hybrid DFT (HSE06) run on triclinic Fe9O10 (P-1) (remark: not the ground state) finished: maximum local spin moment = 4.000 μ_B
r2SCAN+rVV10 run on P63/mmc Ti3Al(0001) on Pnma TiSi(110) finished: work of interfacial separation = 3.46 J/m2, shortest film–substrate distance = 2.45 angstrom, Φ(Ti3Al) − Φ(TiSi) = 0.175 eV
DFT (r2SCAN) run on Si0.933Tc0.067C (F-43m), randomly substituted solid solution finished: atomic volume = 10.5 Å^3/atom
DFT (r2SCAN) run on AmB2O4Cl (P-1) finished: magnitude of m_s(Am) with SOC = 5.30 μ_B, total m_s (with SOC) = 5.82 μB per formula unit
r2SCAN+SOC run on hexagonal moly disulfide (P-6m2) finished: undoped thermopower at 900 K with ∇T along a = -280 μV/K, Seebeck coefficient S_c of the undoped material at 900 K = 371 μV/K
HSE06+BSE run on monoclinic Al2Se2ClBr (Cm) finished: ground-state direct-exciton binding energy = 1.051 eV, refractive index at λ = 589 nm from the Bethe–Salpeter equation = 2.092
r2SCAN+rVV10 run on triclinic AlSn4Se6 (P1) finished: electron m* at 2° relative to [011] = 0.39 m0, electron m* at 9° relative to [11−1] = 0.52 m0, electron effective mass at 16° from the normal to the bc plane = 1.0 m0
r2SCAN+rVV10 run on trigonal Si2Bi2Se (P-3) finished: ΔE_f = -0.08 eV/atom
HISS run on orthorhombic Cs4Au4Se2TeS (Imm2) finished: calculated smallest valence-to-conduction band gap at the same k-point = 2.974 eV, m_h* (harmonic average over directions) = 0.742 m0
r2SCAN+rVV10 run on LiBaP (P-6m2) finished: CBM effective mass = 0.26 m0
r2SCAN+rVV10 run on K2NiAs2 (Cmcm) finished: As quadrupolar coupling constant C_Q (absolute value) = 140 MHz, max. NQR freq. (As) = 70.1 MHz
r2SCAN+U run on tetragonal CsBa2Cr2F11 (I4/mmm) finished: heat capacity per unit mass at constant volume and 298 K = 0.474 J/(g K)